{"formula": "Na2Ir2O7", "sg": "I4_1md, tetragonal", "xc": "DFT (r2SCAN)", "remark": "the magnetic order is undecided", "maximum local magnetic moment [μ_B]": 0.91, "saturation magnetisation μ_0M_s [T]": 0.00, "absolute DOS spin polarization at EF [%]": 0.00, "E(lowest non-FM order) − E(FM) [meV per magnetic atom]": -13}
{"formula": "ZnMnF4", "sg": "Pnc2, orthorhombic", "xc": "r²SCAN+U and HSE06", "highest longitudinal-optic (LO) polar mode frequency [cm-1]": 513}
{"formula": "Ta2Nb5Au", "sg": "I4/mmm, tetragonal", "xc": "DFT (r2SCAN)", "lightness in the CIE L*a*b* color space": 84, "CIELAB a*": 2, "colour coordinate b*": 9, "chroma C*": 9}
{"formula": "HfMoFe4", "sg": "F-43m, cubic", "xc": "DFT (r2SCAN)", "Vzz(Hf) [×10²¹ V/m²]": 0.00, "Vzz(Mo) [×10²¹ V/m²]": 0.00, "Vzz(Fe) [×10²¹ V/m²]": -4.57, "Fe quadrupolar asymmetry parameter ηQ": 0.00}
{"formula": "Zr2VMn3", "sg": "P63/mmc", "case": "double counting: fixed, bands: pbesol, kelvin: 600", "xc": "PBEsol+DMFT at 600 K with a fixed double counting, paramagnetic", "band gap of the paramagnetic state from DMFT [eV]": 0.0, "DMFT mass renormalization": 2.20, "Sommerfeld parameter γ per f.u. in dynamical mean-field theory (DMFT) [mJ/(mol K²)]": 46.5, "largest long-time local moment (z component, paramagnetic DMFT) [μ_B]": 1.22, "largest instantaneous local magnetic moment along one axis from DMFT [μ_B]": 2.46}
{"formula": "Pb2HfSnO6", "sg": "P4/mmm, tetragonal", "xc": "MGGAC", "hole eff. mass (directional harmonic avg.) [mₑ]": 0.524}
{"formula": "GaAl4N2P3", "sg": "I-4m2, tetragonal", "case": "+0.8% (001) biaxial strain", "xc": "PET-OMat-S (machine-learned potential)", "lowest optical phonon frequency at Γ (imaginary shown as negative) [cm-1]": 92.01}
{"formula": "Al4PAsSb2", "sg": "Amm2, orthorhombic", "case": "Se replacing P, on 1 of 4 sublattice sites", "xc": "mBEEF", "remark": "doubtful", "net spin magnetisation per cell [μ_B]": 0.108, "maximum atom-resolved spin moment [μ_B]": 0.012}
{"formula": "MoRuAl4", "sg": "Cmmm, orthorhombic", "case": "(010) face, 16.9 Å thick film", "xc": "vdW-DF-cx", "remark": "doubtful: it includes the strain energy of another functional's geometry", "surface energy per unit area [J/m^2]": 1.36}
{"formula": "KHI2", "sg": "I4/mcm, tetragonal", "case": "(001) biaxial strain, ε∥ = +3%, ε⊥ = 0", "xc": "hybrid DFT (HSE06)", "calculated minimum direct band gap [eV]": 4.579, "energy difference ΔE with respect to the unstrained lattice [meV/atom]": 4.965, "mean in-plane normal stress in the tension-positive convention [GPa]": 0.730}
{"formula": "CuO", "sg": "R3m", "xc": "DFT (r2SCAN)", "lowest optical phonon frequency at Γ (imaginary shown as negative) [cm-1]": 55.85}
{"formula": "Hf6ZnGa", "sg": "P4/mmm, tetragonal", "xc": "DFT (r2SCAN)", "magnitude of CQ(Ga) [MHz]": 0.264, "highest-frequency Ga NQR line [MHz]": 0.132}
{"formula": "Y2RuIr3Si4", "sg": "P-4m2, tetragonal", "xc": "DFT (r2SCAN)", "Re εr at 633 nm wavelength": 1.2, "imaginary permittivity ε″ at 633 nm": 16}
{"formula": "BaPdZn2", "sg": "R-3m, rhombohedral", "xc": "hybrid DFT (HSE06)", "volume per atom [Å3/atom]": 24.8}
{"formula": "Zr6GeSb2", "sg": "P31m", "xc": "DFT (r2SCAN)", "a [angstrom]": 7.587, "unit-cell parameter c [angstrom]": 3.957}
{"formula": "Y4Ni3Ru", "sg": "P4/mmm", "xc": "DFT (r2SCAN)", "ħω_p [eV]": 4.74, "root-mean-square Fermi velocity [×10⁵ m/s]": 5.95, "electrical resistivity times electron MFP [×10⁻¹⁶ Ω m²]": 13.3, "lowest plasma frequency ωp [eV]": 4.38, "maximum Drude plasma frequency [eV]": 5.39, "resistivity scaling figure of merit ρλ for the best axis [×10⁻¹⁶ Ω m²]": 10.6}